First-principles data

Q: What does r2SCAN give for Er4Rh7Ge6 in Im-3m?
A: The field gradient Vzz (Ge) is 3.11 ×10²¹ V/m², the field gradient's asymmetry (Ge) is 0.00, the quadrupole coupling size (Ge) is 14.7 MHz and the highest NQR line (Ge) is 2.46 MHz.